First-principles data

r2SCAN meta-GGA gives ZnSi2PN5 (space group P2_1, #4) a lattice thermal conductivity along the a axis at 300 K from the Boltzmann transport equation with r2SCAN of 22.50 W m⁻¹ K⁻¹, a phonon thermal conductivity along b at 300 K from r²SCAN Boltzmann transport calculations of 42.33 W m⁻¹ K⁻¹, a κL,c(300 K) from DFT (r2SCAN) + phonon BTE of 38.85 W m⁻¹ K⁻¹, a thermal-conductivity-weighted median phonon mean free path at 300 K from r2SCAN BTE calculations of 442.1 nm, an isotopically pure average lattice thermal conductivity at 300 K (r2SCAN, BTE) of 35.75 W m⁻¹ K⁻¹ and a fractional four-phonon contribution to the inverse lifetime of heat-carrying phonons at 300 K from Boltzmann transport theory at the r2SCAN level of 2.8 %.
r2SCAN meta-GGA gives Mg2CdV2O8 (space group Cmce) a lattice thermal conductivity along the a axis at 300 K from the Boltzmann transport equation with r2SCAN of 3.99 W m⁻¹ K⁻¹, a phonon thermal conductivity along b at 300 K from r²SCAN Boltzmann transport calculations of 3.73 W m⁻¹ K⁻¹, a κL,c(300 K) from DFT (r2SCAN) + phonon BTE of 4.51 W m⁻¹ K⁻¹, a thermal-conductivity-weighted median phonon mean free path at 300 K from r2SCAN BTE calculations of 30.5 nm, an isotopically pure average lattice thermal conductivity at 300 K (r2SCAN, BTE) of 4.11 W m⁻¹ K⁻¹ and a fractional four-phonon contribution to the inverse lifetime of heat-carrying phonons at 300 K from Boltzmann transport theory at the r2SCAN level of 5.8 %.